Computed values

r2SCAN run on Ba₃SiO₅ (tribarium silicate) (I4/mcm) finished: upper limit of the phonon spectrum = 955 cm^-1, zone-center wavenumber νLO of the highest longitudinal mode = 953 cm^-1, average phonon frequency ⟨ω⟩ = 307 cm^-1, Debye characteristic temperature from the first moment of the phonon spectrum = 590 K, largest gap in the phonon spectrum = 298 cm^-1, zero-point energy = 57.2 meV per atom
r2SCAN run on LaMg2Ni (Cmcm) finished: upper limit of the phonon spectrum = 266 cm^-1, average phonon frequency ⟨ω⟩ = 155 cm^-1, Debye characteristic temperature from the first moment of the phonon spectrum = 297 K, largest gap in the phonon spectrum = 31 cm^-1, zero-point energy = 28.8 meV per atom, cv at 298 K = 0.383 J/g·K
r2SCAN+rVV10 run on C₆H₁₈Cl₄MnN₂ (P2₁/c) (remark: has imaginary modes) finished: upper limit of the phonon spectrum = 3290 cm^-1, zone-center wavenumber νLO of the highest longitudinal mode = 3290 cm^-1
r2SCAN run on Ti₂Sn (P6₃/mmc) (remark: may be too low, without LO-TO splitting) finished: upper limit of the phonon spectrum = 284 cm^-1
r2SCAN+U run on Cu₂MnTeO₆ (R3) (remark: has imaginary modes; may be too low, without LO-TO splitting) finished: upper limit of the phonon spectrum = 643 cm^-1
r2SCAN run on Cr₂Se₃ (chromium(III) selenide) (P-31c) (remark: may be too low, without LO-TO splitting) finished: upper limit of the phonon spectrum = 287 cm^-1
r2SCAN run on KOH·H₂O (P2₁/c) finished: upper limit of the phonon spectrum = 3683 cm^-1, zone-center wavenumber νLO of the highest longitudinal mode = 3683 cm^-1, average phonon frequency ⟨ω⟩ = 956 cm^-1, Debye characteristic temperature from the first moment of the phonon spectrum = 1835 K, largest gap in the phonon spectrum = 889 cm^-1, zero-point energy = 177.9 meV per atom
r2SCAN run on monoclinic Cu2SiS3 (Cc) finished: upper limit of the phonon spectrum = 581 cm^-1, zone-center wavenumber νLO of the highest longitudinal mode = 581 cm^-1, average phonon frequency ⟨ω⟩ = 243 cm^-1, Debye characteristic temperature from the first moment of the phonon spectrum = 466 K, largest gap in the phonon spectrum = 46 cm^-1, zero-point energy = 45.2 meV per atom
r2SCAN+U+rVV10 run on Rb₂LiNiCl₆ (P-3m1) (remark: may be too low, without LO-TO splitting) finished: upper limit of the phonon spectrum = 357 cm^-1
r2SCAN run on LaNi₂Si₂ (I4/mmm) finished: upper limit of the phonon spectrum = 337 cm^-1, average phonon frequency ⟨ω⟩ = 199 cm^-1, Debye characteristic temperature from the first moment of the phonon spectrum = 381 K, largest gap in the phonon spectrum = 73 cm^-1, zero-point energy = 37.0 meV per atom, cv at 298 K = 0.365 J/g·K
r2SCAN+rVV10 run on BaMo₃Te₃ (P6₃/m) finished: upper limit of the phonon spectrum = 268 cm^-1, average phonon frequency ⟨ω⟩ = 143 cm^-1, Debye characteristic temperature from the first moment of the phonon spectrum = 275 K, largest gap in the phonon spectrum = 0 cm^-1, zero-point energy = 26.6 meV per atom, cv at 298 K = 0.206 J/g·K
r2SCAN run on Rb₈Ga₅H₁₅ (Fd-3) finished: upper limit of the phonon spectrum = 1671 cm^-1, average phonon frequency ⟨ω⟩ = 493 cm^-1, Debye characteristic temperature from the first moment of the phonon spectrum = 946 K, largest gap in the phonon spectrum = 770 cm^-1, zero-point energy = 91.7 meV per atom, cv at 298 K = 0.452 J/g·K
r2SCAN run on ordered Sr₂CuW₀.₅Mo₀.₅O₆ (P4/m) finished: upper limit of the phonon spectrum = 839 cm^-1, average phonon frequency ⟨ω⟩ = 311 cm^-1, Debye characteristic temperature from the first moment of the phonon spectrum = 597 K, largest gap in the phonon spectrum = 44 cm^-1, zero-point energy = 57.8 meV per atom, cv at 298 K = 0.423 J/g·K
r2SCAN+U run on Li₂NiO₃ (C2/m) finished: upper limit of the phonon spectrum = 697 cm^-1, zone-center wavenumber νLO of the highest longitudinal mode = 697 cm^-1, average phonon frequency ⟨ω⟩ = 430 cm^-1, Debye characteristic temperature from the first moment of the phonon spectrum = 825 K, largest gap in the phonon spectrum = 0 cm^-1, zero-point energy = 79.9 meV per atom
r2SCAN run on Mg2AlTaN4 (Pmn21) finished: upper limit of the phonon spectrum = 876 cm^-1, zone-center wavenumber νLO of the highest longitudinal mode = 876 cm^-1, average phonon frequency ⟨ω⟩ = 441 cm^-1, Debye characteristic temperature from the first moment of the phonon spectrum = 847 K, largest gap in the phonon spectrum = 22 cm^-1, zero-point energy = 82.1 meV per atom
r2SCAN run on Zn₂Fe₂OTe₃ (P-4m2) finished: upper limit of the phonon spectrum = 348 cm^-1, zone-center wavenumber νLO of the highest longitudinal mode = 340 cm^-1
r2SCAN+rVV10 run on hexagonal barium chloride finished: upper limit of the phonon spectrum = 236 cm^-1, zone-center wavenumber νLO of the highest longitudinal mode = 231 cm^-1, average phonon frequency ⟨ω⟩ = 126 cm^-1, Debye characteristic temperature from the first moment of the phonon spectrum = 241 K, largest gap in the phonon spectrum = 0 cm^-1, zero-point energy = 23.4 meV per atom
r2SCAN+U run on MnSbF₄ (I4₁/amd) (remark: has imaginary modes; may be too low, without LO-TO splitting) finished: upper limit of the phonon spectrum = 467 cm^-1
r2SCAN+rVV10 run on K₃GeSe₃ (C2/m) finished: upper limit of the phonon spectrum = 299 cm^-1, average phonon frequency ⟨ω⟩ = 125 cm^-1, Debye characteristic temperature from the first moment of the phonon spectrum = 239 K, largest gap in the phonon spectrum = 38 cm^-1, zero-point energy = 23.2 meV per atom, cv at 298 K = 0.394 J/g·K
r2SCAN+rVV10 run on Rb2S (Pnma) finished: upper limit of the phonon spectrum = 229 cm^-1, zone-center wavenumber νLO of the highest longitudinal mode = 229 cm^-1, average phonon frequency ⟨ω⟩ = 99 cm^-1, Debye characteristic temperature from the first moment of the phonon spectrum = 190 K, largest gap in the phonon spectrum = 22 cm^-1, zero-point energy = 18.4 meV per atom
r2SCAN+U run on BaFeSi₄O₁₀ (P2₁2₁2) finished: upper limit of the phonon spectrum = 1259 cm^-1, zone-center wavenumber νLO of the highest longitudinal mode = 1255 cm^-1, average phonon frequency ⟨ω⟩ = 485 cm^-1, Debye characteristic temperature from the first moment of the phonon spectrum = 930 K, largest gap in the phonon spectrum = 177 cm^-1, zero-point energy = 90.1 meV per atom
r2SCAN run on Ag₂VO₂(AsO₄) (P-1) finished: upper limit of the phonon spectrum = 970 cm^-1, zone-center wavenumber νLO of the highest longitudinal mode = 967 cm^-1, average phonon frequency ⟨ω⟩ = 350 cm^-1, Debye characteristic temperature from the first moment of the phonon spectrum = 672 K, largest gap in the phonon spectrum = 167 cm^-1, zero-point energy = 65.1 meV per atom
r2SCAN run on MnFeB3 (Cmcm) finished: upper limit of the phonon spectrum = 897 cm^-1, average phonon frequency ⟨ω⟩ = 460 cm^-1, Debye characteristic temperature from the first moment of the phonon spectrum = 883 K, largest gap in the phonon spectrum = 98 cm^-1, zero-point energy = 85.6 meV per atom, cv at 298 K = 0.582 J/g·K
r2SCAN+U run on Cs3CrF7 (Pbam) finished: upper limit of the phonon spectrum = 659 cm^-1, zone-center wavenumber νLO of the highest longitudinal mode = 653 cm^-1
r2SCAN run on YbCdSn (P-62m) (remark: may be too low, without LO-TO splitting) finished: upper limit of the phonon spectrum = 158 cm^-1
r2SCAN run on AuIr₅S₈ (F-43m) finished: upper limit of the phonon spectrum = 427 cm^-1, average phonon frequency ⟨ω⟩ = 230 cm^-1, Debye characteristic temperature from the first moment of the phonon spectrum = 441 K, largest gap in the phonon spectrum = 47 cm^-1, zero-point energy = 42.8 meV per atom, cv at 298 K = 0.219 J/g·K
r2SCAN+U run on Pr2NiO4 (P42/ncm) finished: upper limit of the phonon spectrum = 704 cm^-1, average phonon frequency ⟨ω⟩ = 289 cm^-1, Debye characteristic temperature from the first moment of the phonon spectrum = 554 K, largest gap in the phonon spectrum = 9 cm^-1, zero-point energy = 53.7 meV per atom, cv at 298 K = 0.359 J/g·K
r2SCAN run on Na₅PaS₅ (C2/m) finished: upper limit of the phonon spectrum = 366 cm^-1, zone-center wavenumber νLO of the highest longitudinal mode = 356 cm^-1, average phonon frequency ⟨ω⟩ = 176 cm^-1, Debye characteristic temperature from the first moment of the phonon spectrum = 338 K, largest gap in the phonon spectrum = 0 cm^-1, zero-point energy = 32.8 meV per atom
r2SCAN run on K₂Cd(N₃)₄ (C2/m) finished: upper limit of the phonon spectrum = 2257 cm^-1, zone-center wavenumber νLO of the highest longitudinal mode = 2257 cm^-1
r2SCAN run on In₂SnTeO₈ (Cmmm) finished: upper limit of the phonon spectrum = 803 cm^-1, zone-center wavenumber νLO of the highest longitudinal mode = 798 cm^-1, average phonon frequency ⟨ω⟩ = 373 cm^-1, Debye characteristic temperature from the first moment of the phonon spectrum = 716 K, largest gap in the phonon spectrum = 0 cm^-1, zero-point energy = 69.4 meV per atom
r2SCAN+U+rVV10 run on VNICl3 (P-1) finished: upper limit of the phonon spectrum = 1063 cm^-1, zone-center wavenumber νLO of the highest longitudinal mode = 1063 cm^-1, average phonon frequency ⟨ω⟩ = 250 cm^-1, Debye characteristic temperature from the first moment of the phonon spectrum = 480 K, largest gap in the phonon spectrum = 601 cm^-1, zero-point energy = 46.5 meV per atom
r2SCAN run on BaCoN₃ (C2/m) finished: upper limit of the phonon spectrum = 1919 cm^-1, average phonon frequency ⟨ω⟩ = 398 cm^-1, Debye characteristic temperature from the first moment of the phonon spectrum = 763 K, largest gap in the phonon spectrum = 1050 cm^-1, zero-point energy = 74.0 meV per atom, cv at 298 K = 0.397 J/g·K